First-principles data

Compound, Symmetry, Functional, Remark, Result
trigonal Na2W3O9, P-3m1, GGA-PBEsol, -, unit cell volume (14 atoms) 171.9 Å³; volume per atom 12.28 Å³
Ge2CO2, I-4m2, LDA+U, -, unit cell volume 114.5 Å³; number of formula units Z 2
cubic B4PN3, P-43m, GGA-PBEsol, -, unit cell volume (8 atoms) 58.19 Å³
tetragonal InLiO, P4222, SevenNet-0 (machine-learned potential), -, unit cell volume 204.8 Å³; number of formula units Z 4
monoclinic LaPr3Ga4O12, Pm, r²SCAN, -, unit cell volume 235.2 Å³; number of atoms in the cell 20
orthorhombic OsPSb, Pmn21, GGA-PBE, -, unit cell volume 110.0 Å³; number of atoms in the cell 6
orthorhombic La4FeSb2Se10, Pbcm, PBE0, -, unit cell volume 1737 Å³; number of formula units Z 4
GaBNSb, R3m, optB88-vdW, -, "unit cell volume (hexagonal axes, 12 atoms) 178.7 Å³"
MgMnSc4Te8, F-43m, r²SCAN, -, unit cell volume (56 atoms) 1756 Å³
TiFe14Ge, Cmmm, r²SCAN, -, unit cell volume (32 atoms) 385.0 Å³
orthorhombic Hf2NiAl, Pmm2, GGA-PBEsol, -, unit cell volume 68.27 Å³; number of atoms in the cell 4
orthorhombic HfW2TiO8, Cmmm, SevenNet-l3i5 (machine-learned potential), doubtful: it relaxed to a cell whose proportions differ from the given one's by over 8%, unit cell volume 288.0 Å³; number of atoms in the cell 24